| compound | symmetry | case | functional | remark | result |
|---|---|---|---|---|---|
| Ca$_{2}$Bi$_{2}$O$_{5}$ | P2$_{1}$/c, No. 14 | Bi monovacancy | r2SCAN with HSE06 band edges | By its imaginary polar vibration the perfect crystal would distort at 0 K, and these numbers are for the undistorted form | emission width at 300 K (electron capture at charge -2) 0.56 eV |
| Li$_{2}$Al$_{2}$SeTe$_{3}$ | C2, No. 5 | - | r2SCAN | - | mean electron mass 0.37 m_e |
| VIr$_{3}$(110) [Pm$\bar{3}$m] contact to PbTiO$_{3}$(100) [P4mm] | - | - | r2SCAN+rVV10 with HSE06 band edges | this method failed a lab check: a barrier's change between two metals on one substrate | electron barrier 0.92 eV; hole barrier 1.93 eV |
| Ni$_{7}$Sn | P$\bar{6}$m2, No. 187 | -2.4% equibiaxial strain in (0001) | r2SCAN | - | density of states within about 0.2 eV of the Fermi level 1.156 states/eV per atom; spin polarisation near the Fermi level -66.18 %; largest spin moment on one atom 0.736 μB; energy relative to the unstrained cell 16.19 meV/atom; mean in-plane stress, positive in tension -9.814 GPa |
| Ga$_{2}$PN | Pmc2$_{1}$, No. 26 | - | PBEsol | - | mean lattice thermal conductivity at 300 K 57.56 W/(m K); mean lattice thermal conductivity at 300 K with a single isotope of each element 59.47 W/(m K) |
| Ba$_{2}$Cu$_{2}$FeF$_{12}$ | P$\bar{1}$, No. 2 | - | r2SCAN+U shifted to the HSE06 gap | - | refractive index at 589 nm (at 54° from b) 1.51; refractive index at 589 nm (at 36° from c) 1.74; refractive index at 589 nm (at 17° from a) 1.77 |
| SrNb$_{8}$O$_{14}$ | Pbam, No. 55 | at a temperature of 600 K | r2SCAN | - | lattice thermal conductivity (a) 1.6 W/(m K); lattice thermal conductivity (b) 1.7 W/(m K); lattice thermal conductivity (c) 2.7 W/(m K) |
| Ca$_{3}$Ga$_{2}$N$_{4}$ | C2/c, No. 15 | p-type carriers | HSE06+SOC | - | Seebeck coefficient at 300 K (doping 1e+18 per cm³) 475 μV/K; Seebeck coefficient at 300 K (doping 1e+19 per cm³) 281 μV/K; Seebeck coefficient at 300 K (doping 1e+20 per cm³) 116 μV/K; Seebeck coefficient at 300 K (doping 1e+21 per cm³) 48 μV/K |
| Pt(110) [Fm$\bar{3}$m] contact to CaI$_{2}$(0001) [P$\bar{3}$m1] | - | - | r2SCAN+rVV10 with HSE06 band edges | this method failed a lab check: a barrier's change between two metals on one substrate | electron barrier 1.81 eV; hole barrier 2.47 eV |
| Lu3IrO | R-3c | - | MS1 | - | calculated band gap 0.0 eV |
| double-layer GaSnTe | - | - | r2SCAN+rVV10 | - | normal stiffness 34.7 GPa/nm; shear stiffness 10.6 GPa/nm; gap between the layers' outermost nuclei 3.43 Å |
| cinnabar-type HgSe | - | Se monovacancy, in the growth environment that most promotes this defect | r2SCAN+rVV10 with HSE06 band edges | further charges may be stable | formation energy with Fermi level at valence band top (charge +2) -0.23 eV; formation energy with Fermi level at valence band top (charge +1) 0.94 eV; formation energy with Fermi level at valence band top (charge 0) 0.81 eV |
| ZrCo$_{2}$Ga$_{3}$ | P6/mmm, No. 191 | - | r2SCAN | - | states at the Fermi level per eV per atom of its element (Zr 4d) 0.35; states at the Fermi level per eV per atom of its element (Co 3d) 0.65; states at the Fermi level per eV per atom of its element (Ga 4s) 0.002; states at the Fermi level per eV per atom of its element (Ga 4p) 0.11 |
| La$_{3}$Ga$_{4}$Si$_{2}$ | C2/m, No. 12 | - | r2SCAN | - | field gradient Vzz (Si) -2.11 ×10²¹ V/m²; field gradient's asymmetry (Si) 0.23 |
| Tl$_{2}$UO$_{4}$ | I4/mmm, No. 139 | - | r2SCAN shifted to the HSE06 gap+SOC | - | refractive index at 589 nm (across c) 2.26; refractive index at 589 nm (along c) 2.34 |
| NdOCl(001) [P4/nmm] with a PbTiO$_{3}$(100) [Pm$\bar{3}$m] overlayer | - | - | r2SCAN+rVV10 with HSE06 band edges | 4f levels left out | valence offset (film less substrate) 2.61 eV; conduction offset (film less substrate) -0.63 eV |
| Ag$_{4}$Al$_{7}$ | P1, No. 1 | - | r2SCAN | - | shear modulus 31.8 GPa; Young's modulus 86.0 GPa; Poisson ratio 0.35; density 5.70 g/cm³; hydrostatic bulk modulus 97.4 GPa; universal anisotropy index 0.87 |
| amorphous Ge37Sn13Te29Se21 | - | - | r2SCAN+rVV10 | a learned potential made the glass | density 5.42 g/cm³ |
| Pd$_{2}$In | Pnma, No. 62 | (100) slab | r2SCAN | - | surface energy 1.3 J/m2 |
| LaInS$_{3}$ | Pnma, No. 62 | - | HSE06+SOC | - | undoped Seebeck coefficient (b, 900 K) -471 μV/K; undoped Seebeck coefficient (c, 900 K) -930 μV/K |
| Pb3O4 | Pbam | at 300 K | r2SCAN | - | frequency below which heat is carried (50%) 46 cm-1; frequency below which heat is carried (90%) 224 cm-1 |
| AgHg2BSe4 | I-42m | - | r2SCAN | - | electronic permittivity by r2SCAN 10.49 |
| C$_{19}$H$_{13}$NO | P$\bar{1}$, No. 2 | - | r2SCAN+rVV10 | - | energy of formation 0.0 eV/atom |
| SrCaNi$_{3}$ | P3m1, No. 156 | - | r2SCAN+rVV10 | - | energy of formation 0.0 eV/atom |